Simulation summary

According to r²SCAN+rVV10, C16H12BrMnN2O3S in P-1 has a mean Bader charge (Br) of -0.59 e.
According to DFT-r2SCAN, cubic double perovskite Sr2ZnMoO6 has a mean Bader charge (Sr) of 1.66 e, a mean Bader charge (Zn) of 1.41 e, a mean Bader charge (Mo) of 2.86 e and a mean Bader charge (O) of -1.26 e.
According to DFT-r2SCAN, Y2Pd3 in Cmce, #64 has a mean Bader charge (Y) of 1.67 e and a mean Bader charge (Pd) of -1.11 e.
At the DFT-r2SCAN level, Sc3MgO in Cm shows a mean Bader charge (Sc) of 0.42 e, a mean Bader charge (Mg) of 0.37 e and a mean Bader charge (O) of -1.56 e.
At the DFT-r2SCAN level, LaPdPt2Al2 in P-3m1, #164 shows a mean Bader charge (La) of 1.66 e, a mean Bader charge (Pd) of -0.80 e, a mean Bader charge (Pt) of -2.36 e and a mean Bader charge (Al) of 1.93 e.
At the r²SCAN+rVV10 level, C10H10S8 in P-1, #2 shows a mean Bader charge (C) of -0.22 e, a mean Bader charge (H) of 0.07 e and a mean Bader charge (S) of 0.19 e.
At the DFT-r2SCAN level, CrMn4Rh10Ga5 in R-3m, #166 shows a mean Bader charge (Cr) of 1.01 e, a mean Bader charge (Mn) of 0.87 e, a mean Bader charge (Rh) of -0.72 e and a mean Bader charge (Ga) of 0.54 e.
According to DFT-r2SCAN, CaSnRuO6 in P-31c, #163 has a mean Bader charge (Ca) of 1.67 e, a mean Bader charge (Sn) of 2.55 e, a mean Bader charge (Ru) of 2.27 e and a mean Bader charge (O) of -1.08 e.